Simulation summary

At the DFT-PBEsol level, LiGeP (R3m) shows a VRH shear modulus G of 27.31 GPa, an E_VRH of 67.83 GPa, a C11 of 124.8 GPa, a C12 of 24.39 GPa and a C13 of 19.98 GPa.
According to MACE-MPA-0 (machine-learned potential), TaNbCr3Co (P2/m) (1 + 1 superlattice) has a VRH shear modulus G of 75.96 GPa, an E_VRH of 202.0 GPa, a ν_VRH of 0.330, a longitudinal acoustic velocity (polycrystalline average) of 5.491 km s⁻¹, a transverse sound velocity vt of the polycrystalline aggregate of 2.768 km s⁻¹ and a Debye characteristic temperature from elastic data of 386.7 K.
According to PET-OMat-S+D3(BJ) (machine-learned potential), GeGaBiSe (P3m1) (on the lattice of GeGaSbSe) has a VRH shear modulus G of 18.65 GPa, an E_VRH of 48.42 GPa, a C11 of 79.15 GPa, a C12 of 27.90 GPa, a C13 of 27.07 GPa and a C33 of 48.26 GPa.
At the SevenNet-0+D3(BJ) (machine-learned potential) level, HfPdGe (F-43m) shows a VRH shear modulus G of 18.20 GPa, an E_VRH of 52.35 GPa, a C11 of 157.8 GPa, a C12 of 133.6 GPa, a C44 of 23.89 GPa and a ν_VRH of 0.438.
According to SevenNet-l3i5 (machine-learned potential), Sc2NbSi2 (P4/mbm) has a VRH shear modulus G of 59.57 GPa, an E_VRH of 154.2 GPa, a C11 of 224.0 GPa, a C12 of 107.0 GPa, a C13 of 85.71 GPa and a C33 of 149.8 GPa.
At the MACE-MPA-0 (machine-learned potential) level, VFeF6 (R-3) shows a VRH shear modulus G of 24.41 GPa, an E_VRH of 56.46 GPa, a C11 of 61.93 GPa, a C12 of -8.94 GPa, a C13 of 17.17 GPa and a C33 of 89.68 GPa.
According to rVV10, ordered SnSe0.75S1.25 (Cm) has a VRH shear modulus G of 19.16 GPa, an E_VRH of 48.68 GPa, a ν_VRH of 0.271 and a hole conductivity effective mass (directional harmonic mean) of 0.745 m₀.
At the DFT-r2SCAN level, K2NaBP2 (C2/m) shows a VRH shear modulus G of 9.67 GPa, an E_VRH of 25.31 GPa, a ν_VRH of 0.309, a longitudinal acoustic velocity (polycrystalline average) of 4.426 km s⁻¹, a transverse sound velocity vt of the polycrystalline aggregate of 2.328 km s⁻¹ and a Debye characteristic temperature from elastic data of 258.4 K.
At the PET-OMat-S (machine-learned potential) level, Ba3MoN3 (Cmcm) shows a VRH shear modulus G of 21.12 GPa, an E_VRH of 54.84 GPa, a ν_VRH of 0.298, a longitudinal acoustic velocity (polycrystalline average) of 3.620 km s⁻¹, a transverse sound velocity vt of the polycrystalline aggregate of 1.941 km s⁻¹ and a Debye characteristic temperature from elastic data of 226.0 K.
At the MACE-MPA-0 (machine-learned potential) level, scandium oxyfluoride (R-3m) shows a VRH shear modulus G of 71.89 GPa, an E_VRH of 184.8 GPa, a C11 of 255.4 GPa, a C12 of 87.84 GPa, a C13 of 115.3 GPa and a C33 of 164.4 GPa.
According to MACE-MPA-0 (machine-learned potential), ZrTi5Pt4Ni2 (Pm) has a VRH shear modulus G of 36.61 GPa, an E_VRH of 101.6 GPa, a highest Γ-point phonon frequency of the simulation cell of 235.4 cm⁻¹, a ν_VRH of 0.387, a longitudinal acoustic velocity (polycrystalline average) of 4.339 km s⁻¹ and a transverse sound velocity vt of the polycrystalline aggregate of 1.860 km s⁻¹.
At the DFT-PBEsol level, CdPbPAs (I212121) shows a VRH shear modulus G of 21.50 GPa, an E_VRH of 56.76 GPa, a ν_VRH of 0.320, a longitudinal acoustic velocity (polycrystalline average) of 3.585 km s⁻¹, a transverse sound velocity vt of the polycrystalline aggregate of 1.846 km s⁻¹ and a Debye characteristic temperature from elastic data of 202.7 K.